Simulation summary

With r²SCAN+U+rVV10, we obtain for AgPb2MnCl8 in No. 10 an energy above hull (E_hull) of 74 meV/atom, a total density of states (TDOS) at EF of 0.35 per eV per atom, a bare Sommerfeld coefficient of 10.0 mJ/(mol K²), a crystal density of 4.46 g/cm3 and a spin-orbit-corrected formation energy per atom of -1.104 eV/atom.
With DFT-r2SCAN, we obtain for Mo5CrGa2 in P-4m2 an energy above hull (E_hull) of 59 meV/atom, a cohesion energy of 4.77 eV/atom, a total density of states (TDOS) at EF of 0.45 per eV per atom, a bare Sommerfeld coefficient of 8.56 mJ/(mol K²) and a crystal density of 9.48 g/cm3.
Calculations on Ti4MnIr3 in No. 139 with DFT-r2SCAN yield an energy above hull (E_hull) of 42 meV/atom, a cohesion energy of 6.20 eV/atom, a total density of states (TDOS) at EF of 0.73 per eV per atom, a bare Sommerfeld coefficient of 13.76 mJ/(mol K²), a crystal density of 11.85 g/cm3 and a spin-orbit-corrected formation energy per atom of -0.776 eV/atom.
Calculations on MgTiAu2Si2 in No. 187 with PBEsol+DMFT yield an electronic specific heat coefficient of 11.460 mJ/(mol K²).
Calculations on Cs5NpO5 in C2/m with r²SCAN+rVV10 yield an energy above hull (E_hull) of 8 meV/atom, a cohesion energy of 4.24 eV/atom, a total density of states (TDOS) at EF of 0.05 per eV per atom, a bare Sommerfeld coefficient of 1.3 mJ/(mol K²), a crystal density of 4.93 g/cm3 and a spin-orbit-corrected formation energy per atom of -2.173 eV/atom.
With DFT-r2SCAN, we obtain for V3S in No. 133 an isobaric heat capacity at room temperature of 90.0 J/(mol K), a specific heat c at room temperature of 0.487 J g⁻¹ K⁻¹ and a Cel of 2.0 J/(mol K).
With DFT-r2SCAN, we obtain for SrNb2O4 in No. 57 a phonon contribution to the entropy (T = 50 K) of 5.6 J/(mol K), a phonon contribution to the entropy (T = 100 K) of 24.5 J/(mol K), a phonon contribution to the entropy (T = 200 K) of 73.5 J/(mol K), a phonon contribution to the entropy (T = 298 K) of 121.1 J/(mol K), a phonon contribution to the entropy (T = 600 K) of 226.1 J/(mol K) and a phonon contribution to the entropy (T = 1000 K) of 310.8 J/(mol K).
Calculations on BaNiSn in Pnma with DFT-r2SCAN yield an energy above hull (E_hull) of 79 meV/atom, a cohesion energy of 3.80 eV/atom, a total density of states (TDOS) at EF of 0.66 per eV per atom, a bare Sommerfeld coefficient of 4.68 mJ/(mol K²), a crystal density of 6.14 g/cm3 and a spin-orbit-corrected formation energy per atom of -0.488 eV/atom.
With DFT-r2SCAN, we obtain for MgPt6Sb in No. 123 an energy above hull (E_hull) of 28 meV/atom, a cohesion energy of 5.23 eV/atom, a total density of states (TDOS) at EF of 0.51 per eV per atom, a bare Sommerfeld coefficient of 9.60 mJ/(mol K²), a crystal density of 17.27 g/cm3 and a spin-orbit-corrected formation energy per atom of -0.409 eV/atom.
Calculations on Mg4SnSb in P4/mmm with DFT-r2SCAN yield an energy above hull (E_hull) of 101 meV/atom, a cohesion energy of 2.35 eV/atom, a total density of states (TDOS) at EF of 0.40 per eV per atom, a bare Sommerfeld coefficient of 5.58 mJ/(mol K²), a crystal density of 3.57 g/cm3 and a spin-orbit-corrected formation energy per atom of -0.244 eV/atom.
With DFT-r2SCAN, we obtain for Nb12ZnIn3 in Pmmm an energy above hull (E_hull) of 49 meV/atom, a cohesion energy of 5.40 eV/atom, a total density of states (TDOS) at EF of 1.28 per eV per atom, a bare Sommerfeld coefficient of 48.3 mJ/(mol K²) and a crystal density of 8.65 g/cm3.
With r²SCAN+rVV10, we obtain for Y6C2I7 in C2/m an energy above hull (E_hull) of 0.0 meV/atom, a cohesion energy of 4.75 eV/atom, a total density of states (TDOS) at EF of 0.26 per eV per atom, a bare Sommerfeld coefficient of 9.3 mJ/(mol K²), a crystal density of 5.46 g/cm3 and a spin-orbit-corrected formation energy per atom of -1.289 eV/atom.